Calculated properties

Calculations on 119Sn Mössbauer spectroscopy of orthorhombic Ca1 Mg2 Sn3 (No. 65) with DFT-r2SCAN yield a mean IS (vs. CaSnO3 or SnO2) of 2.35 mm/s.